Simulation summary

Tl3VO4 (Imm2) by r²SCAN (remark: signs depend on the cell's orientation) -> Pockels coefficient r23 1.52 pm/V, Pockels coefficient r42 -1.48 pm/V, Pockels coefficient r33 -1.30 pm/V, Pockels coefficient r13 1.02 pm/V, Pockels coefficient r51 -0.58 pm/V
PtSnSe (Pca21), electrons by HSE06 + SOC -> Seebeck coefficient α for a doping density of 1e+18/cm³ at 600 K -498 μV K⁻¹, Seebeck coefficient α for a doping density of 1e+19/cm³ at 600 K -312 μV K⁻¹, Seebeck coefficient α for a doping density of 1e+20/cm³ at 600 K -158 μV K⁻¹, Seebeck coefficient α for a doping density of 1e+21/cm³ at 600 K -63 μV K⁻¹
trigonal CaZn2Sb2 (No. 164), calcium vacancy (V_Ca) by r²SCAN+rVV10 with HSE06 band edges -> E(1-/0) - E_VBM 0.01 eV, E_CBM - E(1-/0) 0.49 eV, E(2-/1-) - E_VBM 0.04 eV, E_CBM - E(2-/1-) 0.47 eV
rhombohedral W2Pt2C (No. 166) by r²SCAN -> volumetric mass density 18.97 g/cc, signed distance to the hull of all other phases (positive above) 174 meV atom⁻¹, E_coh per atom 7.09 eV per atom, DOS at the Fermi level 0.75 per eV per atom
Y2RuIrGa (Imm2) by r²SCAN -> E_f -0.73 eV per atom
tetragonal Mo2Ru3 (No. 139) by PET-OMat-S (machine-learned potential) -> lowest optical-branch frequency at the BZ center (negative for an imaginary mode) 92.34 cm-1
tetragonal Ta2Mo (No. 139) by RPBE (remark: −1.83 eV on another face) -> Ead of N using RPBE -2.34 eV
ordered Hf0.5Zr0.5O2 (No. 7), hydrogen–vacancy complex (H_i–V_O), an ordered alloy by HSE (remark: the atom fills the vacancy) -> total magnetization for charge state q = +1 0 μB